Simulation summary

Q: What does r2SCAN shifted to the HSE06 gap give for Ca₄PtO₆ [R3̄c]?
A: The direct-transition absorption onset at α = 1 × 10⁴ cm⁻¹ is 4.38 eV, the calculated absorption onset relative to the band gap is 0.18 eV, the direct-transition absorption onset at α = 10 × 10⁴ cm⁻¹ is 4.66 eV, the α_direct at λ = 589 nm is 0.00 per μm and the ideal solar conversion efficiency of a 0.5 micron thick PV cell without phonon-assisted absorption is 0.0 %.

Task: estimate the r2SCAN shifted to the HSE06 gap result for PaO(PO₄) [C2/c].
Answer: direct-transition absorption onset at α = 1 × 10⁴ cm⁻¹ 5.34 eV, calculated absorption onset relative to the band gap 0.32 eV, direct-transition absorption onset at α = 10 × 10⁴ cm⁻¹ 5.65 eV, α_direct at λ = 589 nm 0.00 per μm and ideal solar conversion efficiency of a 0.5 micron thick PV cell without phonon-assisted absorption 0.0 %

Task: estimate the r2SCAN shifted to the HSE06 gap result for Rb₂In₄O₇ [P3̄1m].
Answer: direct-transition absorption onset at α = 1 × 10⁴ cm⁻¹ 3.33 eV, calculated absorption onset relative to the band gap 0.31 eV, direct-transition absorption onset at α = 10 × 10⁴ cm⁻¹ 3.84 eV, α_direct at λ = 589 nm 0.00 per μm and ideal solar conversion efficiency of a 0.5 micron thick PV cell without phonon-assisted absorption 2.1 %

Task: estimate the r2SCAN+rVV10 shifted to the HSE06 gap result for vanadia (V₂O₅) [P2₁/c].
Answer: direct-transition absorption onset at α = 1 × 10⁴ cm⁻¹ 3.24 eV, calculated absorption onset relative to the band gap 0.12 eV, direct-transition absorption onset at α = 10 × 10⁴ cm⁻¹ 3.46 eV, α_direct at λ = 589 nm 0.00 per μm and ideal solar conversion efficiency of a 0.5 micron thick PV cell without phonon-assisted absorption 2.5 %

Task: estimate the r2SCAN shifted to the HSE06 gap result for Rb₂PaF₇ [C2/c].
Answer: direct-transition absorption onset at α = 1 × 10⁴ cm⁻¹ 6.46 eV, calculated absorption onset relative to the band gap 0.06 eV, direct-transition absorption onset at α = 10 × 10⁴ cm⁻¹ 6.65 eV, α_direct at λ = 589 nm 0.00 per μm and ideal solar conversion efficiency of a 0.5 micron thick PV cell without phonon-assisted absorption 0.0 %

Q: What does r2SCAN shifted to the HSE06 gap give for K₃NaPu₂O₆ [C2/m]?
A: The direct-transition absorption onset at α = 1 × 10⁴ cm⁻¹ is 2.98 eV, the calculated absorption onset relative to the band gap is 0.29 eV, the direct-transition absorption onset at α = 10 × 10⁴ cm⁻¹ is 3.23 eV, the α_direct at λ = 589 nm is 0.00 per μm and the ideal solar conversion efficiency of a 0.5 micron thick PV cell without phonon-assisted absorption is 4.4 %.

Task: estimate the r2SCAN shifted to the HSE06 gap result for SrPbHf₂O₆ [Imm2].
Answer: direct-transition absorption onset at α = 1 × 10⁴ cm⁻¹ 4.83 eV, calculated absorption onset relative to the band gap 0.19 eV, direct-transition absorption onset at α = 10 × 10⁴ cm⁻¹ 5.02 eV, α_direct at λ = 589 nm 0.00 per μm and ideal solar conversion efficiency of a 0.5 micron thick PV cell without phonon-assisted absorption 0.0 %

Task: estimate the r2SCAN shifted to the HSE06 gap result for CsPO₂Cl₂ [Pnma].
Answer: direct-transition absorption onset at α = 1 × 10⁴ cm⁻¹ 6.82 eV, calculated absorption onset relative to the band gap 0.49 eV, direct-transition absorption onset at α = 10 × 10⁴ cm⁻¹ 7.30 eV, α_direct at λ = 589 nm 0.00 per μm and ideal solar conversion efficiency of a 0.5 micron thick PV cell without phonon-assisted absorption 0.0 %

Task: estimate the r2SCAN+U+rVV10 shifted to the HSE06 gap result for MnGa₂Br₈ [C2/m].
Answer: direct-transition absorption onset at α = 1 × 10⁴ cm⁻¹ 4.26 eV, calculated absorption onset relative to the band gap 0.28 eV, direct-transition absorption onset at α = 10 × 10⁴ cm⁻¹ 5.06 eV, α_direct at λ = 589 nm 0.00 per μm and ideal solar conversion efficiency of a 0.5 micron thick PV cell without phonon-assisted absorption 0.0 %

Task: estimate the r2SCAN+U+rVV10 shifted to the HSE06 gap result for NaMnNpBr₆ [P3̄1c].
Answer: direct-transition absorption onset at α = 1 × 10⁴ cm⁻¹ 4.61 eV, calculated absorption onset relative to the band gap 0.81 eV, direct-transition absorption onset at α = 10 × 10⁴ cm⁻¹ 4.80 eV, α_direct at λ = 589 nm 0.00 per μm and ideal solar conversion efficiency of a 0.5 micron thick PV cell without phonon-assisted absorption 0.0 %

Task: estimate the r2SCAN+rVV10 shifted to the HSE06 gap result for C₉H₉ClCuN₅ [P1̄].
Answer: direct-transition absorption onset at α = 1 × 10⁴ cm⁻¹ 3.99 eV, calculated absorption onset relative to the band gap 0.20 eV, direct-transition absorption onset at α = 10 × 10⁴ cm⁻¹ 4.81 eV, α_direct at λ = 589 nm 0.00 per μm and ideal solar conversion efficiency of a 0.5 micron thick PV cell without phonon-assisted absorption 0.0 %